According to HSE06, HgCdTi<sub>2</sub>O<sub>6</sub> (mercury cadmium titanium oxide) [R3, no. 146] has a volume of the unit cell (hexagonal axes, 30 atoms) of 360.9 Å³. At the PBE level, GaSbTe<sub>3</sub> [Cc, no. 9] shows a volume of the unit cell of 720.4 Å³ and a number of atoms in the cell of 20.